With r2SCAN+rVV10, we obtain for 119Sn Mössbauer spectroscopy of Co1 Sn3 Te1 [P2₁] a site-averaged isomer shift δ_IS (CaSnO₃ or SnO₂ reference) of 2.43 mm/s.
Calculations on 119Sn Mössbauer spectroscopy of Ba3 Ga4 Sn7 [C2/m] with DFT-r2SCAN yield a site-averaged isomer shift δ_IS (CaSnO₃ or SnO₂ reference) of 2.47 mm/s.